Computed values

Compound; Space group; Theory; Result
NbVNiRh; Pmmm; r²SCAN; "unscreened plasma energy of free electrons 4.89 eV; least unscreened plasma energy over polarisations 4.58 eV; lowest plasmon 9.16 eV; plasmonic quality −ε1/ε2 at 633 nm 0.19; sunlight absorbed by an opaque piece 35 %; daylight through a 10 nm film 16 %"
Mg3ZrRh2; Amm2; r²SCAN; "elastic constant (C11) 154 GPa; elastic constant (C12) 60.0 GPa; elastic constant (C13) 67.0 GPa; elastic constant (C22) 161 GPa; elastic constant (C23) 63.2 GPa; elastic constant (C33) 76.5 GPa"
Pd5SiBi; P4/mmm; r²SCAN; "shear modulus 42.2 GPa; Young's modulus 116 GPa; Poisson ratio 0.37; density 11.1 g/cm³; hydrostatic bulk modulus 152 GPa; universal anisotropy index 1.0"
Zr2Cu3Zn9; Cmcm; r²SCAN; "plasma frequency 2.94 eV; rms Fermi velocity 3.31 ×10⁵ m/s; resistivity times mean free path 20.2 ×10⁻¹⁶ Ω m²; lowest plasma frequency 2.73 eV; highest plasma frequency 3.20 eV; resistivity times mean free path along best axis 17.9 ×10⁻¹⁶ Ω m²"